Computed values

r²SCAN+rVV10 gives C16H13NO3 (space group P-1) a H–O nearest-neighbor distance of 1.00 Å, a C–H nearest-neighbor distance of 1.08 Å, a C–O nearest-neighbor distance of 1.24 Å, a C–N nearest-neighbor distance of 1.34 Å and a shortest C–C bond length of 1.36 Å.
DFT (r2SCAN) gives Ba3PrRhO6 (space group R-3c) a Rh–O nearest-neighbor distance of 2.12 Å, a Pr–O nearest-neighbor distance of 2.39 Å and a Ba–O nearest-neighbor distance of 2.72 Å.